Task: estimate the DFT-r2SCAN result for TcMo$_3$V$_4$ (R$\bar{3}$m).
Answer: unit cell volume (hexagonal axes, 24 atoms) 338.6 Å³ and volume per atom 14.11 Å³

Task: estimate the DFT (LDA) result for GaCoRuHf (F$\bar{4}$3m).
Answer: unit cell volume 218.9 Å³, number of atoms in the cell 16 and volume per atom 13.68 Å³

Q: What does DFT-r2SCAN give for AgRu$_3$Fe$_3$ (P6/mmm)?
A: The unit cell volume (14 atoms) is 190.0 Å³.

Q: What does HSEsol give for Zr3Ir2PdAl3 (P-62m)?
A: The volume of the conventional unit cell (9 atoms) is 152.6 Å³.

Q: What does DFT-r2SCAN give for NiRh$_2$Cs$_2$S$_4$ (Cmcm)?
A: The unit-cell volume (Z = 4) is 921.6 Å³.

Q: What does PET-OMat-S (machine-learned potential) give for alumotantite (aluminium tantalate)?
A: The volume of the unit cell is 246.9 Å³ and the number of formula units Z is 4.

Q: What does DFT-r2SCAN give for HgSnS$_2$ (P$\bar{3}$m1)?
A: The unit cell volume (Z = 1) is 106.7 Å³ and the volume per atom is 26.66 Å³.

Task: estimate the DFT-r2SCAN result for Sc$_8$C$_3$S$_5$ (R$\bar{3}$m).
Answer: unit cell volume (hexagonal axes, Z = 3) 760.3 Å³

Task: estimate the optB88-vdW result for sigma-AlTa$_2$.
Answer: conventional cell volume 512.4 Å³ and number of formula units Z 10

Q: What does BEEF-vdW give for diphosphorus trioxide (R3m)?
A: The unit cell volume (hexagonal axes) is 272.0 Å³ and the number of atoms in the cell is 15.

Q: What does DFT-HSE06 give for Ni$_2$CoPtSi$_2$ (P4mm) (remark: doubtful: a missing or small moment may come from starting with too little spin, or none)?
A: The conventional cell volume (6 atoms) is 70.35 Å³ and the volume per atom is 11.72 Å³.

Q: What does r2SCAN+rVV10 give for KBa5SiAsO2 (Pmn21)?
A: The unit-cell volume is 592.8 Å³ and the number of formula units Z is 2.